DFT results

orthorhombic Rh$_{5}$IrZn$_{6}$ intermetallic [Cmmm] / r²SCAN / Re(ε) at 633 nm: -1.3 / imaginary permittivity ε″ at 633 nm: 9.9
tetragonal CaTiPt$_{2}$ intermetallic [P4/mmm] / r²SCAN / unscreened free-electron (Drude) plasma energy: 4.71 eV / smallest principal value of unscreened ħω_p: 3.35 eV / lowest plasmon excitation energy: 11.01 eV / plasmonic FOM (−Re ε/Im ε) at 633 nm: 0.00 / solar absorptance of an opaque sample: 42 % / luminous transmittance T$_{lum}$ for a 10 nm thin film: 31 %
scheelite ErVO$_{4}$, 300 K / r²SCAN / cubic force at classical thermal amplitudes (% of harmonic): 14 / % of heat-carrying phonon scattering from 4ph processes: 3 / Wigner coherence term as a percentage of total κ$_{L}$: 5
tetragonal La$_{2}$Ir$_{2}$In intermetallic [P4/mbm] / r²SCAN / Re(ε) at 633 nm: -2.7 / imaginary permittivity ε″ at 633 nm: 23
VMnRh4Ga2 [P4/mmm] / r²SCAN / spectral position of the reflectivity minimum: 430 nm / reflectance at the dip minimum: 47 %
tetragonal CaIrGa$_{3}$ intermetallic [I4mm] / r²SCAN / shear modulus: 26.3 GPa / modulus of elasticity: 71.3 GPa / Poisson's ratio: 0.35 / density ρ: 7.63 g/cm3 / bulk modulus of elasticity: 78.1 GPa / A^U: 0.29
tetragonal HfIn$_{2}$Ga intermetallic [I$\bar{4}$m2] / HISS / Debye temperature from elastic constants: 286.5 K
Si–N–H glass (40 at.% Si, 50 at.% N and 10 at.% H, ρ = 2.869 g/cm³) / r²SCAN+rVV10 (remark: a learned potential made the glass) / c$_{v}$ (harmonic, 500 K): 1.01 J/g·K / c$_{v}$ (harmonic, 600 K): 1.09 J/g·K